DFT results

formula & method & remark & result & measured \\
\hline
CdS(10-10) [P6_3mc]/ZnAl2S4(111) [Fd-3m], fit 2 & r²SCAN+rVV10 with HSE06 band edges & - & VBO (CdS − ZnAl2S4) 0.331 eV; CBO (CdS − ZnAl2S4) -0.890 eV & - \\
LaCrO3(001) [Pnma]/SiC(110) [F-43m] & r²SCAN+rVV10 with HSE06 band edges & - & VBO (LaCrO3 − SiC) -1.67 eV; CBO (LaCrO3 − SiC) 0.51 eV & - \\
SiC2N4(110) [Pn-3m]/AlP(110) [F-43m] & r²SCAN+rVV10 with HSE06 band edges & - & VBO (SiC2N4 − AlP) -1.38 eV; CBO (SiC2N4 − AlP) 1.91 eV & - \\
ZnSe(110) [F-43m]/NaTlO2(10-14) [R-3m] & r²SCAN+rVV10 with HSE06 band edges & - & VBO (ZnSe − NaTlO2) 1.78 eV; CBO (ZnSe − NaTlO2) 2.29 eV & - \\
TbPO4(100) [I4_1/amd]/AgGaTe2(101) [I-42d] & r²SCAN+rVV10 with HSE06 band edges & 4f levels left out & VBO (TbPO4 − AgGaTe2) -3.61 eV; CBO (TbPO4 − AgGaTe2) 3.24 eV & - \\
Pnma SrHfO3(010) on P-4m2 AlInP2(100) [zincblende (110)], fit 4 & r²SCAN+rVV10 with HSE06 band edges & - & VBO (SrHfO3 − AlInP2) -3.47 eV; CBO (SrHfO3 − AlInP2) 0.0900 eV & - \\
PbSe(110) [Fm-3m]/Mg2PN3(100) [Cmc2_1] & r²SCAN+rVV10 with HSE06 band edges & - & VBO (PbSe − Mg2PN3) 0.905 eV; CBO (PbSe − Mg2PN3) -3.93 eV & - \\
BaAgSb(10-10) [P6_3/mmc]/NiWO4(010) [P2/c] & r²SCAN+rVV10 with HSE06 band edges & - & VBO (BaAgSb − NiWO4) 3.45 eV; CBO (BaAgSb − NiWO4) -0.09 eV & - \\
F-43m SiC(111)B on P63mc AlN(0001)A & HSE06 & this method missed its lab check & VBO (SiC − AlN) 1.04 eV; CBO (SiC − AlN) -2.38 eV & the interface of AlN with SiC: valence band offset = 1.4 eV (in size, (0001) face); the interface of SiC with AlN (wurtzite): conduction band offset = 1.7 eV (AlN's edge is the higher, film, SiC is 4H polytype) \\
GdScO3(001) [Pnma]/BAs(110) [F-43m] & r²SCAN+rVV10 with HSE06 band edges & 4f levels left out & VBO (GdScO3 − BAs) -4.53 eV; CBO (GdScO3 − BAs) -0.00421 eV & - \\
Ge(110) [Fd-3m]/IrF3(10-14) [R-3c] & r²SCAN+rVV10 with HSE06 band edges & - & VBO (Ge − IrF3) 0.78 eV; CBO (Ge − IrF3) -1.78 eV & - \\
CaMg2Sb2(10-11) [P-3m1]/MgO(100) [Fm-3m] & r²SCAN+rVV10 with HSE06 band edges & - & VBO (CaMg2Sb2 − MgO) 2.92 eV; CBO (CaMg2Sb2 − MgO) -2.60 eV & - \\
CsICl2(11-20) [R-3m]/P(010) [Cmce] & r²SCAN+rVV10 with HSE06 band edges & - & VBO (CsICl2 − P) -1.87 eV; CBO (CsICl2 − P) 0.948 eV & - \\
SnO2(101) [P4_2/mnm]/Te2SO7(110) [Pmn2_1] & r²SCAN+rVV10 with HSE06 band edges & - & VBO (SnO2 − Te2SO7) -1.02 eV; CBO (SnO2 − Te2SO7) -2.99 eV & - \\
AlP(110) [F-43m]/CdTe(110) [F-43m] & r²SCAN+rVV10 with HSE06 band edges & - & VBO (AlP − CdTe) -0.104 eV; CBO (AlP − CdTe) 0.870 eV & - \\
ZnSnP2(101) [I-42d]/ZnSnAs2(101) [I-42d], fit 3 & HSE06 & not checked against measurements & VBO (ZnSnP2 − ZnSnAs2) -0.46 eV; CBO (ZnSnP2 − ZnSnAs2) 0.60 eV & - \\